Computed values

| formula | symmetry | system | theory | remark | mean in-plane stress (negative in compression) [GPa] |
|---|---|---|---|---|---|
| ErTi$_{2}$Ga$_{4}$ | I4/mmm | (001) in-plane biaxial strain of +1% | PBEsol | doubtful: the cell may not be fully relaxed | 2.328 |